Simulation summary

| compound | space group | theory | remark | magnetic moment [μB per formula unit] |
|---|---|---|---|---|
| Au₂CoSn intermetallic | Fm-3m, #225 | optB88-vdW | not the ground state; doubtful | 1.45 |
| Ba5Re3O15Cl | P63cm | HSE06 | - | 0.00 |
| CoNiO₂ (cobalt nickel oxide) | R-3m, #166 | PBE | - | 1.0 |
| Hf₂TiN₂ (hafnium titanium nitride) | C2/m, #12 | r²SCAN | - | 0.00 |
| HfZrNi2 | Amm2 | r²SCAN | - | 0.00 |
| Ti4B2N | Pmn21 | r²SCAN | - | 0.00 |
| Si₂₈BC₃₁P₄ | P-43m, #215 | r²SCAN | - | 0.00 |
| double perovskite Sr₂LuNbO₆ | - | HSE06 | - | 0.00 |
| 211 MAX phase Lu₂SnC | - | PBEsol | - | 0.00 |
| CoPd2S2 | Ibam | r²SCAN | - | 0.00 |
| YAgSnSe₃ (yttrium silver tin selenide) | P3m1, #156 | r²SCAN+rVV10 | - | 0.00 |
| MnFe₃ intermetallic | P4/mmm, #123 | r²SCAN | - | 0.00 |